formula & symmetry & functional & result \\
\hline
intermetallic HfIr$_2$Pt & No. 65 & SCAN+rVV10 & cell volume V 118.7 Å³; number of formula units Z 2 \\
NaAgSe & F-43m & r2SCAN meta-GGA & cell volume (12 atoms) 274.4 Å³ \\
intermetallic VAu$_8$Al$_2$ & No. 8 & r2SCAN meta-GGA & conventional cell volume 382.6 Å³; number of formula units Z 2 \\
Hg$_5$CdS$_3$Se$_3$ & No. 156 & N12 & conventional cell volume 329.7 Å³; number of formula units Z 1 \\
Cd$_4$HgSeTe$_4$ & No. 119 & r2SCAN meta-GGA & unit cell volume 678.8 Å³; number of formula units Z 2 \\
intermetallic YNiBi & No. 194 & PET-OMat-S (machine-learned potential) & unit cell volume 134.2 Å³; number of formula units Z 2 \\
SrLu4O7 & Cm & r2SCAN meta-GGA & conventional cell volume (Z = 2) 324.2 Å³ \\
intermetallic Mn$_4$Fe$_2$Ga$_3$ & No. 139 & r2SCAN meta-GGA & cell volume V 246.8 Å³; number of atoms in the cell 18 \\